Simulation summary

Crystal	Space group	Functional	n(Er 5d) per atom summed over filled states	Band center ε_5d − EF of occupied Er states [eV]	n(Nb 4d) per atom summed over filled states	Band center ε_4d − EF of occupied Nb states [eV]	n(Ge 4s) per atom summed over filled states	Band center ε_4s − EF of occupied Ge states [eV]
orthorhombic Er2Nb3Ge4 (erbium niobium germanide)	#62	r2SCAN meta-GGA	2.3	-2.50	4.3	-2.05	1.3	-9.03